DFT results

Mn3Fe2 (space group P4132) / r2SCAN meta-GGA / mean Bader basin volume (Mn) 13.1 Å³ / mean Bader basin volume (Fe) 13.2 Å³
HgCs₂GeCl₆ (space group Fm-3m, #225) / r²SCAN+rVV10 / mean Bader basin volume (Cs) 37.4 Å³ / mean Bader basin volume (Hg) 19.4 Å³ / mean Bader basin volume (Ge) 15.0 Å³ / mean Bader basin volume (Cl) 30.2 Å³
Hg2PBrCl (space group C2/m) / r²SCAN+rVV10 / mean Bader basin volume (Hg) 23.6 Å³ / mean Bader basin volume (P) 19.7 Å³ / mean Bader basin volume (Br) 29.8 Å³ / mean Bader basin volume (Cl) 25.7 Å³
PtRhLa (space group Imma, #74) / r2SCAN meta-GGA / mean Bader basin volume (La) 19.5 Å³ / mean Bader basin volume (Rh) 18.1 Å³ / mean Bader basin volume (Pt) 20.2 Å³
ZnY (space group Pnma, #62) / r2SCAN meta-GGA / mean Bader basin volume (Y) 18.8 Å³ / mean Bader basin volume (Zn) 27.9 Å³
Pt₂RuY₃ (space group Cmmm, #65) / r2SCAN meta-GGA / mean Bader basin volume (Y) 14.3 Å³ / mean Bader basin volume (Ru) 25.5 Å³ / mean Bader basin volume (Pt) 27.4 Å³
Cd₁₆K₃ (space group P4/nnc, #126) / r2SCAN meta-GGA / mean Bader basin volume (K) 23.0 Å³ / mean Bader basin volume (Cd) 26.0 Å³
FeVP₂O₈F₂ (space group P-1, #2) / r²SCAN+U / mean Bader basin volume (Fe) 7.5 Å³ / mean Bader basin volume (V) 6.0 Å³ / mean Bader basin volume (P) 2.8 Å³ / mean Bader basin volume (O) 15.1 Å³ / mean Bader basin volume (F) 13.4 Å³
AgSe₂Cl (space group P2₁/c, #14) / r²SCAN+rVV10 / mean Bader basin volume (Ag) 20.6 Å³ / mean Bader basin volume (Se) 25.1 Å³ / mean Bader basin volume (Cl) 28.6 Å³
FeMnMg₆O₈ (space group P4/mmm, #123) / r²SCAN+U / mean Bader basin volume (Mg) 4.6 Å³ / mean Bader basin volume (Mn) 8.9 Å³ / mean Bader basin volume (Fe) 8.8 Å³ / mean Bader basin volume (O) 13.8 Å³
Au₇PdSr₂ (space group P-4m2, #115) / r2SCAN meta-GGA / mean Bader basin volume (Sr) 18.3 Å³ / mean Bader basin volume (Pd) 19.4 Å³ / mean Bader basin volume (Au) 23.5 Å³
Fr₆PoO₆ (space group R-3, #148) / r²SCAN+rVV10 / mean Bader basin volume (Fr) 37.2 Å³ / mean Bader basin volume (Po) 12.5 Å³ / mean Bader basin volume (O) 16.1 Å³
V3AuN (space group Pm-3m) / r2SCAN meta-GGA / mean Bader basin volume (V) 10.0 Å³ / mean Bader basin volume (Au) 23.8 Å³ / mean Bader basin volume (N) 10.0 Å³
C₁₂H₂₀BPSi (space group P2₁, #4) / r²SCAN+rVV10 / mean Bader basin volume (Si) 4.7 Å³ / mean Bader basin volume (B) 4.1 Å³ / mean Bader basin volume (C) 11.9 Å³ / mean Bader basin volume (P) 11.1 Å³ / mean Bader basin volume (H) 7.4 Å³
PtAs (space group P-3m1, #164) / r2SCAN meta-GGA / mean Bader basin volume (Pt) 20.1 Å³ / mean Bader basin volume (As) 18.7 Å³
YSb₂ (space group C2/m, #12) / r²SCAN+rVV10 / mean Bader basin volume (Y) 16.8 Å³ / mean Bader basin volume (Sb) 32.9 Å³
MoTaTi (space group C2/m, #12) / r2SCAN meta-GGA / mean Bader basin volume (Ti) 11.0 Å³ / mean Bader basin volume (Ta) 19.0 Å³ / mean Bader basin volume (Mo) 20.2 Å³
BaCa2Ge2 (space group P21/m) / r2SCAN meta-GGA / mean Bader basin volume (Ba) 32.4 Å³ / mean Bader basin volume (Ca) 16.2 Å³ / mean Bader basin volume (Ge) 44.6 Å³
Eu2CmTaO6 (space group P21/c) / r2SCAN meta-GGA / mean Bader basin volume (Eu) 17.8 Å³ / mean Bader basin volume (Cm) 16.9 Å³ / mean Bader basin volume (Ta) 9.1 Å³ / mean Bader basin volume (O) 13.8 Å³
CeFe3(BO3)4 (space group R32) / r²SCAN+U / mean Bader basin volume (Ce) 17.3 Å³ / mean Bader basin volume (Fe) 7.6 Å³ / mean Bader basin volume (B) 1.5 Å³ / mean Bader basin volume (O) 13.3 Å³
BiLaNa₂O₄ (space group P2/m, #10) / r2SCAN meta-GGA / mean Bader basin volume (Na) 8.9 Å³ / mean Bader basin volume (La) 18.6 Å³ / mean Bader basin volume (Bi) 18.8 Å³ / mean Bader basin volume (O) 17.3 Å³
IrCuZn2 (space group I4/mmm) / r2SCAN meta-GGA / mean Bader basin volume (Ir) 19.3 Å³ / mean Bader basin volume (Cu) 11.4 Å³ / mean Bader basin volume (Zn) 10.8 Å³
Bi₃InBa (space group Pmn2₁, #31) / r²SCAN+rVV10 / mean Bader basin volume (Ba) 30.2 Å³ / mean Bader basin volume (In) 29.1 Å³ / mean Bader basin volume (Bi) 39.5 Å³
WNbCu₆Te₈ (space group P-4m2, #115) / r²SCAN+rVV10 / mean Bader basin volume (Cu) 15.6 Å³ / mean Bader basin volume (Nb) 15.9 Å³ / mean Bader basin volume (W) 18.4 Å³ / mean Bader basin volume (Te) 34.7 Å³